Calculated properties

BaN2Si in Cmce, Fe dopant on a Si site (Fe_{Si})
functional: r²SCAN with HSE06 band edges
trap depth Ec − Et (+2/+1): 3.69 eV
trap level Et − Ev (+1/0): 1.16 eV
trap depth Ec − Et (+1/0): 2.96 eV
trap level Et − Ev (0/-1): 1.53 eV
trap depth Ec − Et (0/-1): 2.60 eV

GaAl3N4 in P-43m, interstitial N
functional: r²SCAN with HSE06 band edges
remark: further charges may be stable
trap depth Ec − Et (+3/+2): 4.57 eV
trap level Et − Ev (+2/+1): 0.69 eV
trap depth Ec − Et (+2/+1): 3.94 eV
trap level Et − Ev (+1/0): 2.33 eV
trap depth Ec − Et (+1/0): 2.30 eV